We ran r²SCAN+rVV10 on SnHfSe4 [No. 10] and found that its imaginary part of the interband dielectric function at 3 eV is 5.7 and its imaginary part of the interband dielectric function at 5 eV is 10.
We ran r²SCAN on Ni4TaMg [No. 216] and found that its imaginary part of the interband dielectric function at 3 eV is 15 and its imaginary part of the interband dielectric function at 5 eV is 8.7.
When Al5Y3 [No. 63] is calculated with r²SCAN, the imaginary part of the interband dielectric function at 0.5 eV is 73, the imaginary part of the interband dielectric function at 0.75 eV is 47, the imaginary part of the interband dielectric function at 1 eV is 38, the imaginary part of the interband dielectric function at 1.25 eV is 25, the imaginary part of the interband dielectric function at 1.5 eV is 18 and the imaginary part of the interband dielectric function at 2 eV is 15.
When Co3Hf2Sc [No. 123] is calculated with r²SCAN, the imaginary part of the interband dielectric function at 3 eV is 18 and the imaginary part of the interband dielectric function at 5 eV is 12.
When Ag2Pd3Sr [No. 191] is calculated with r²SCAN, the imaginary part of the interband dielectric function at 0.5 eV is 14, the imaginary part of the interband dielectric function at 0.75 eV is 14, the imaginary part of the interband dielectric function at 1 eV is 25, the imaginary part of the interband dielectric function at 1.25 eV is 28, the imaginary part of the interband dielectric function at 1.5 eV is 27 and the imaginary part of the interband dielectric function at 2 eV is 17.
When AuNi3La4 [No. 25] is calculated with r²SCAN, the imaginary part of the interband dielectric function at 3 eV is 13 and the imaginary part of the interband dielectric function at 5 eV is 5.1.
We ran r²SCAN on AlMnPt2 [No. 123] and found that its imaginary part of the interband dielectric function at 3 eV is 14 and its imaginary part of the interband dielectric function at 5 eV is 7.3.
We ran r²SCAN on Zr6BP2 [No. 189] and found that its imaginary part of the interband dielectric function at 3 eV is 12 and its imaginary part of the interband dielectric function at 5 eV is 11.
When RhRu3Hf4 [No. 139] is calculated with r²SCAN, the imaginary part of the interband dielectric function at 0.5 eV is 74, the imaginary part of the interband dielectric function at 0.75 eV is 31, the imaginary part of the interband dielectric function at 1 eV is 26, the imaginary part of the interband dielectric function at 1.25 eV is 20, the imaginary part of the interband dielectric function at 1.5 eV is 19 and the imaginary part of the interband dielectric function at 2 eV is 17.
We ran r²SCAN on Pt2Si3 [Pnma] and found that its imaginary part of the interband dielectric function at 3 eV is 13 and its imaginary part of the interband dielectric function at 5 eV is 13.
We ran r²SCAN on InPd2Sr5 [No. 140] and found that its imaginary part of the interband dielectric function at 3 eV is 5.1 and its imaginary part of the interband dielectric function at 5 eV is 3.0.
We ran r²SCAN on AuPb3 [I-42m] and found that its imaginary part of the interband dielectric function at 0.5 eV is 205, its imaginary part of the interband dielectric function at 0.75 eV is 107, its imaginary part of the interband dielectric function at 1 eV is 74, its imaginary part of the interband dielectric function at 1.25 eV is 49, its imaginary part of the interband dielectric function at 1.5 eV is 41 and its imaginary part of the interband dielectric function at 2 eV is 27.
When Zn3RuLa2 [No. 166] is calculated with r²SCAN, the imaginary part of the interband dielectric function at 3 eV is 14 and the imaginary part of the interband dielectric function at 5 eV is 6.3.
We ran r²SCAN on SnAu2As [No. 166] and found that its imaginary part of the interband dielectric function at 3 eV is 8.5 and its imaginary part of the interband dielectric function at 5 eV is 3.8.
We ran r²SCAN on Fe5Th [No. 191] and found that its imaginary part of the interband dielectric function at 0.5 eV is 54, its imaginary part of the interband dielectric function at 0.75 eV is 36, its imaginary part of the interband dielectric function at 1 eV is 39, its imaginary part of the interband dielectric function at 1.25 eV is 36, its imaginary part of the interband dielectric function at 1.5 eV is 31 and its imaginary part of the interband dielectric function at 2 eV is 26.
We ran r²SCAN on Nb4Ir5Al [P4/mmm] and found that its imaginary part of the interband dielectric function at 0.5 eV is 56, its imaginary part of the interband dielectric function at 0.75 eV is 31, its imaginary part of the interband dielectric function at 1 eV is 14, its imaginary part of the interband dielectric function at 1.25 eV is 8.0, its imaginary part of the interband dielectric function at 1.5 eV is 9.2 and its imaginary part of the interband dielectric function at 2 eV is 23.